Calculated properties

According to r2SCAN+rVV10 with HSE06 band edges, Os(10-10)/Sb2Te3 monolayer (remark: the sheet didn't stay whole; this method failed a lab check: a barrier's change between two contacts, against spectra) has an electron barrier of 0.021 eV and a hole barrier of 0.713 eV.

According to DFT-r2SCAN, Sn(SeO3)2 (space group P2_1/c, no. 14) has a band edge's slope at 300 K (conduction edge at a fixed lattice) of -0.62 meV/K, a band edge's zero point shift (conduction edge at a fixed lattice) of -264 meV and a band edge's shift at 300 K (conduction edge at a fixed lattice) of -391 meV.

At the r2SCAN+rVV10 level, CsSc2Cl7 (space group P2_1/m, no. 11) shows a bulk modulus of 17 GPa.

At the r2SCAN+rVV10 level, the 121Sb Mössbauer resonance in BaLa5Sb6 (space group C2/m, no. 12) shows a mean isomer shift against InSb of 0.82 mm/s.

According to HSE06+SOC, the InSb–Cd0.6875Mg0.3125Se0.125Te0.875 heterointerface on a (110) InSb substrate (remark: this method failed a lab check: barrier for electrons) has an electron barrier from the first layer into the second of 0.544 eV.

At the r2SCAN+U shifted to the HSE06 gap level, Li6V2O7 (space group P-1, no. 2) shows a refractive index at long wavelengths of 1.99, an electronic permittivity of 3.95, a refractive index at 589 nm of 2.06, a birefringence at long wavelengths of 0.191, a birefringence at 589 nm of 0.224 and a Abbe number of 17.

According to DFT-PBEsol, LaTi2Ga4 (space group I4/mmm, no. 139) has an elastic constant C33 of 149.7 GPa, an elastic constant C44 of 6.73 GPa and a Poisson's ratio (Hill average) of 0.369.

At the r2SCAN+rVV10 level, Ag3Sb (space group Pm-3m, no. 221) shows a density of 9.78 g/cm³, a cohesive energy of 3.03 eV/atom and a states at Fermi level of 0.276 per eV per atom. Experimentally, Ag3Sb (dyscrasite, Pmm2) has a density of 9.75 g/cm³ (calculated from X-ray cell).

At the PBE0 level, Be2(BO3)(OH) (space group Pbca) shows a theoretical band gap of 8.5 eV.

At the r2SCAN+rVV10 level, La10Ga5Br4 (space group I4/mcm, no. 140) shows an electrons per atom (filled shells, Ga 4p) of 2.2, a band centre from the Fermi level (filled shells, Ga 4p) of -1.27 eV, an electrons per atom (filled shells, Br 4p) of 5.2 and a band centre from the Fermi level (filled shells, Br 4p) of -5.62 eV.

According to r2SCAN+U, BaSr7Co2Fe6O24 (space group Amm2, no. 38) has a field gradient Vzz (Ba) of 0.71 ×10²¹ V/m², a field gradient's asymmetry (Ba) of 0.42, a quadrupole coupling size (Ba) of 4.08 MHz, a highest NQR line (Ba) of 2.10 MHz, a field gradient Vzz (Co) of 17.0 ×10²¹ V/m² and a field gradient's asymmetry (Co) of 0.03.

According to DFT-r2SCAN, La4Ag (space group I4/m) has a field gradient Vzz (La) of 7.48 ×10²¹ V/m², a quadrupole coupling size (La) of 37.2 MHz and a highest NQR line (La) of 7.96 MHz.

According to r2SCAN+U+rVV10, KMoOCl4 (space group P21/c) has an electron mass (along a) of 6.7 m_e and an electron mass (along b) of 11 m_e.

According to r2SCAN+rVV10 shifted to the HSE06 gap, In4Br7 (space group C2/c) has a refractive index at long wavelengths of 2.11, an electronic permittivity of 4.44, a refractive index at 589 nm of 2.22, a birefringence at long wavelengths of 0.060, a birefringence at 589 nm of 0.096 and a Abbe number of 12.

According to DFT-r2SCAN, CoPt4 (space group I4/mmm, no. 139) has a reflectance (450 nm) of 66 %, a reflectance (550 nm) of 72 %, a reflectance (633 nm) of 74 % and a reflectance (650 nm) of 74 %.

At the r2SCAN+U level, Li5Cu2Fe5O12 (space group C2, no. 5) shows a shear modulus of 77 GPa and a Young's modulus of 195 GPa.

At the r2SCAN+SOC level, holes in Ba2Pb (space group Pnma) (remark: The undoped crystal's own electrons and holes change the coefficient by 10 μV/K or more up to 10¹⁸ per cm³ at 300 K, up to 10¹⁹ at 600 K and up to 10²⁰ at 900 K, and the second set's often at heavier doping and lower temperature too. Those values, of which some even have their sign reversed, hang on the gap, and on giving electrons and holes the same relaxation time. r2SCAN usually makes a gap too narrow) shows a Seebeck coefficient at 900 K (doping 1e+18 per cm³) of -90 μV/K, a Seebeck coefficient at 900 K (doping 1e+19 per cm³) of -61 μV/K, a Seebeck coefficient at 900 K (doping 1e+20 per cm³) of 144 μV/K and a Seebeck coefficient at 900 K (doping 1e+21 per cm³) of 103 μV/K.

At the DFT-r2SCAN level, SrAgScS3 (space group P2_1/m, no. 11) shows a rms displacement at 298 K (Ag, a) of 0.188 Å, a rms displacement at 298 K (Ag, b) of 0.150 Å, a rms displacement at 298 K (Ag, c) of 0.114 Å, a rms displacement at 298 K (Sr, a) of 0.111 Å, a rms displacement at 298 K (Sr, b) of 0.089 Å and a rms displacement at 298 K (Sr, c) of 0.114 Å.

At the DFT-r2SCAN level, Cs2TiSnO4 (space group Pmmn, no. 59) shows an electron mass (along a) of 0.89 m_e, an electron mass (along b) of 0.90 m_e and an electron mass (along c) of 2.0 m_e.

At the DFT-r2SCAN level, Cu2Au3Al2 (space group C2/m, no. 12) shows a mean Bader charge (Cu) of -0.35 e, a mean Bader charge (Au) of -0.91 e and a mean Bader charge (Al) of 1.72 e.

According to r2SCAN+SOC, p-type transport in Ca3SbAs (space group Pmmn, no. 59) (remark: The undoped crystal's own electrons and holes change the coefficient by 10 μV/K or more up to 10¹⁸ per cm³ at 900 K, and the second set's often at heavier doping and lower temperature too. Those values hang on the gap, and on giving electrons and holes the same relaxation time. r2SCAN usually makes a gap too narrow. HSE06 gives these bands a gap of 1.19 eV) has a Seebeck coefficient at 900 K (doping 1e+18 per cm³) of 524 μV/K, a Seebeck coefficient at 900 K (doping 1e+19 per cm³) of 429 μV/K, a Seebeck coefficient at 900 K (doping 1e+20 per cm³) of 240 μV/K and a Seebeck coefficient at 900 K (doping 1e+21 per cm³) of 99 μV/K.

According to r2SCAN+D3(BJ)-ATM, As substituting for O (site 6 of 8) in LaTiNO2 (space group P1) (12.5% As) (remark: doubtful: the moment doesn't fit the electron count, so bands are partly filled on this k-mesh) has a net spin moment of the cell of 0.875 μB and a largest spin moment on one atom of 0.352 μB.

At the r2SCAN with HSE06 band edges level, fluorine at the oxygen position (F_O) in LiNbO3-type ZnTiO3 (space group R3c, no. 161) (at the allowed chemical potentials that minimize its formation energy) (remark: further charges may be stable) shows a formation energy with Fermi level at valence band top (charge +1) of -3.02 eV and a formation energy with Fermi level at valence band top (charge 0) of 0.75 eV.

At the DFT-r2SCAN level, Y2TaPd9 (space group P4/mmm, no. 123) shows an absorption of a small sphere in water (400 to 700 nm) of 9.1 μm²/μm³ and an absorption of a small sphere in water (700 to 1350 nm) of 1.8 μm²/μm³.

According to r2SCAN with HSE06 band edges, a hydrogen interstitial (H_i) in Na14Cd2O9 (space group P-3, no. 147) (at the allowed chemical potentials that minimize its formation energy) has a formation energy with Fermi level at valence band top (charge +1) of -1.53 eV, a formation energy with Fermi level at valence band top (charge 0) of 1.27 eV and a formation energy with Fermi level at valence band top (charge -1) of 4.60 eV.

According to DFT-PBEsol, Ba2Cu2HfS5 (space group C2/m, no. 12) has an energy of formation of -1.5 eV per atom.

At the DFT-r2SCAN level, the (110) surface of Na2CdCl4 (space group Pbam) (ending in Na over Cl) shows a filled surface states above valence top of 0.35 eV and a tensile surface stress averaged over directions of -0.3 N/m.

According to DFT-PBEsol, Si3Ge2Sn (space group P3m1, no. 156) has an elastic constant C33 of 155.2 GPa, an elastic constant C44 of 40.63 GPa, a Poisson's ratio (Hill average) of 0.253, a Vickers hardness (empirical estimate) of 6.378 GPa, a longitudinal speed of sound in a polycrystal of 5.524 km/s and a transverse speed of sound in a polycrystal of 3.175 km/s.

At the DFT-r2SCAN level, Ti3NiIr2Al3 (space group P-62m, no. 189) shows a states at Fermi level with spin-orbit coupling of 0.20 per eV per atom and a cohesive energy with spin-orbit coupling of 5.53 eV/atom.

According to DFT-r2SCAN, YVSb3 (space group Pbcm, no. 57) has a states at Fermi level with spin-orbit coupling of 0.36 per eV per atom.

According to DFT-r2SCAN, Rh2Zn6Ga (space group C2/m) has a colour CIELAB (L*) of 77, a colour CIELAB (a*) of -1, a colour CIELAB (b*) of 1 and a colour CIELAB (C*) of 1.

At the r2SCAN+SOC level, BaTe3 (space group P-42_1m, no. 113) (remark: The undoped crystal's own electrons and holes change the coefficient by 10 μV/K or more up to 10¹⁹ per cm³ at 900 K, and the second set's often at heavier doping and lower temperature too. Those values hang on the gap, and on giving electrons and holes the same relaxation time. r2SCAN usually makes a gap too narrow. HSE06 gives these bands a gap of 1.38 eV) shows a undoped conductivity over relaxation time (600 K) of 0.00064 ×10¹⁸ per Ω m s and a undoped conductivity over relaxation time (900 K) of 0.029 ×10¹⁸ per Ω m s.